Task: estimate the GGA-PBE result for orthorhombic ZrMo₃Fe₃Sn₆ (space group Cmm2, #35).
Answer: conventional cell volume 481.5 Å³, number of atoms in the cell 26 and volume per atom 18.52 Å³

Task: estimate the r²SCAN result for orthorhombic K₂MgSn (space group Cmcm, #63).
Answer: unit-cell volume (Z = 4) 598.4 Å³

Q: What does PET-MAD-S 1.6 (machine-learned potential) give for trigonal Cd₃HgS₂Te₂ (space group P3m1, #156)?
A: The unit cell volume (8 atoms) is 241.2 Å³ and the volume per atom is 30.15 Å³.

Task: estimate the rigid-ion Morse (force field) result for monoclinic Mg₃ZnO₄ (space group Pm, #6).
Answer: cell volume 95.64 Å³ and number of formula units Z 1

Q: What does GGA-PBEsol give for Ba2(BF4)F3 (space group I-4m2)?
A: The conventional cell volume is 326.8 Å³ and the number of atoms in the cell is 20.

Q: What does GGA-PBE give for orthorhombic NbWSi (space group Pnma, #62)?
A: The volume of the unit cell is 188.6 Å³ and the number of formula units Z is 4.

Q: What does r²SCAN give for orthorhombic La₂BiF₁₁ (space group Ibam, #72)?
A: The cell volume V is 993.4 Å³ and the number of atoms in the cell is 56.

Q: What does GGA-PBEsol give for cubic TlHg₃ (space group Pm3̄m, #221)?
A: The unit cell volume (4 atoms) is 101.5 Å³ and the volume per atom is 25.38 Å³.

Q: What does EAM (force field) give for hexagonal TiCuAg (space group P6₃/mmc, #194)?
A: The unit cell volume is 96.60 Å³ and the number of formula units Z is 2.

Q: What does r²SCAN give for orthorhombic La₃NiZn₃ (space group Imm2, #44)?
A: The cell volume V (Z = 2) is 342.2 Å³.

Task: estimate the GGA-PBE result for rhombohedral TaNbCN (space group R3m, #160).
Answer: cell volume V (hexagonal axes, Z = 3) 134.0 Å³

Task: estimate the r²SCAN result for trigonal SrRh₂O₆ (space group P3̄1m, #162).
Answer: unit cell volume 124.7 Å³ and number of atoms in the cell 9

Q: What does MACE-MPA-0 (machine-learned potential) give for trigonal SrCeO₃ (space group P3m1, #156)?
A: The volume of the conventional unit cell (5 atoms) is 78.58 Å³ and the volume per atom is 15.72 Å³.

Q: What does GFN1-xTB (tight binding) give for diamond cubic Si?
A: The unit-cell volume (8 atoms) is 175.9 Å³.

Task: estimate the SevenNet-l3i5 (machine-learned potential) result for trigonal CdHgTe₂ (space group P3m1, #156).
Answer: unit-cell volume 441.2 Å³, number of formula units Z 3 and volume per atom 36.76 Å³

Q: What does RPBE give for Ba3V4O13 (space group C2/c) (remark: it relaxed far from the starting structure)?
A: The unit cell volume is 1498 Å³ and the number of atoms in the cell is 80.